Computed values

Q: What does r²SCAN+U give for trigonal Mg2VO3 (No. 164)?
A: The density is 4.28 g/cm³ and the energy above competing phases is -1 meV/atom.

Q: What does DFT-r2SCAN give for antiperovskite Mn4N (Pm-3m)?
A: The density is 6.18 g/cm³, the cohesive energy is 3.85 eV/atom and the states at Fermi level is 0.441 per eV per atom.
As measured, it has a density of 6.789 g/cm³ (X-ray density).

Q: What does DFT-r2SCAN give for hexagonal KZr3O2N2 (No. 186)?
A: The density is 5.90 g/cm³, the energy above competing phases is 81 meV/atom, the cohesive energy is 6.45 eV/atom and the states at Fermi level is 0.47 per eV per atom.

Q: What does r²SCAN+rVV10 give for ThSiO4 (I41/amd)?
A: The density is 6.70 g/cm³, the energy above competing phases is -17 meV/atom and the cohesive energy is 7.43 eV/atom.
In the lab, ThSiO4 (I41/amd) shows a density of 6.7 g/cm³ (thorite).

Task: estimate the r²SCAN+rVV10 result for tetragonal Hf3SeS (No. 107).
Answer: density 10.84 g/cm³, energy above competing phases 82 meV/atom, cohesive energy 6.36 eV/atom and states at Fermi level 0.31 per eV per atom

Q: What does DFT-r2SCAN give for orthorhombic Y3Ag4Sn4 (No. 71)?
A: The density is 7.63 g/cm³, the energy above competing phases is 2 meV/atom, the cohesive energy is 3.90 eV/atom and the states at Fermi level is 0.21 per eV per atom.

Q: What does r²SCAN+rVV10 give for rhombohedral Pt3Te8 (No. 148)?
A: The density is 9.66 g/cm³.

Q: What does r²SCAN+U give for Pu2Cl3F2 (C2/m)?
A: The density is 6.36 g/cm³.

Q: What does DFT-r2SCAN give for ScTaC2 (Fd-3m)?
A: The density is 8.88 g/cm³, the energy above competing phases is -37 meV/atom, the cohesive energy is 7.61 eV/atom and the states at Fermi level is 0.13 per eV per atom.

Q: What does r²SCAN+rVV10 give for ScAlSe3 (C2/m) (no spin)?
A: The density is 4.09 g/cm³ and the cohesive energy is 4.67 eV/atom.

Q: What does DFT-r2SCAN give for Sn2HfSiO8 (C2/m)?
A: The density is 7.193 g/cm³, the mean distance to the nearest neighbour is 1.901 Å, the lattice constant a is 9.116 Å, the lattice constant b is 6.188 Å, the lattice constant c is 4.681 Å and the β of the conventional cell is 90.57 °.

Q: What does DFT-r2SCAN give for Ag3Sn2Ge3P6 (I-43m)?
A: The density is 5.47 g/cm³, the energy above competing phases is -12 meV/atom and the cohesive energy is 3.43 eV/atom.

Task: estimate the DFT-r2SCAN result for cobalt-niobium-iron metallic glass (68 at.% Co, 18 at.% Nb and 14 at.% Fe) (remark: a learned potential made the glass; some cells are partly ordered).
Answer: density 8.73 g/cm³

Q: What does rVV10 give for Sb8Se3 (R-3m)?
A: The density is 5.90 g/cm³, the energy above competing phases is 4 meV/atom and the states at Fermi level is 0.08 per eV per atom.

Q: What does DFT-r2SCAN give for orthorhombic WCuSi (No. 63)?
A: The density is 12.15 g/cm³, the energy above competing phases is 111 meV/atom, the cohesive energy is 5.56 eV/atom and the states at Fermi level is 0.34 per eV per atom.

Q: What does r²SCAN+rVV10 give for amorphous germanium-sulfur (34 at.% Ge and 66 at.% S) (remark: a learned potential made the glass)?
A: The density is 2.790 g/cm³, the Young's modulus is 17.634 GPa, the mean coordination is 2.660, the mean bond length is 2.234 Å and the formation energy is -0.286 eV/atom.

Task: estimate the DFT-r2SCAN result for rhombohedral Ga4AlNSb4 (No. 160).
Answer: density 5.244 g/cm³, mean distance to the nearest neighbour 2.448 Å, lattice constant a 4.168 Å, lattice constant c 50.95 Å and mean distance from the N site to its 4 nearest neighbours 2.315 Å

Task: estimate the r²SCAN+rVV10 result for rhombohedral K3Ag3As2 (No. 166).
Answer: density 4.58 g/cm³, energy above competing phases -32 meV/atom and cohesive energy 2.72 eV/atom

Task: estimate the DFT-r2SCAN result for tetragonal Au7ZnAl2 (No. 139).
Answer: density 14.05 g/cm³, energy above competing phases 21 meV/atom, cohesive energy 3.49 eV/atom and states at Fermi level 0.30 per eV per atom

Q: What does DFT-r2SCAN give for monoclinic Mg2SbN3 (No. 12)?
A: The density is 5.49 g/cm³, the energy above competing phases is -17 meV/atom and the cohesive energy is 3.92 eV/atom.

Q: What does DFT-r2SCAN give for nickel-iridium-tantalum metallic glass (67 at.% Ni, 22 at.% Ir and 11 at.% Ta) (remark: a learned potential made the glass; some cells are partly ordered)?
A: The density is 13.7 g/cm³.

Task: estimate the DFT-r2SCAN result for cobalt-tantalum metallic glass (84 at.% Co and 16 at.% Ta) (remark: a learned potential made the glass; some cells are partly ordered).
Answer: density 10.9 g/cm³

Q: What does DFT-r2SCAN give for orthorhombic PbZrO3 (No. 38)?
A: The density is 7.84 g/cm³ and the cohesive energy is 6.11 eV/atom.
In experiments on PbZrO3 (Pbam), the density is 8.3 g/cm³.

Task: estimate the r²SCAN+rVV10 result for K2Mg3SiAs4 (C222).
Answer: density 3.12 g/cm³, energy above competing phases 10 meV/atom and cohesive energy 3.11 eV/atom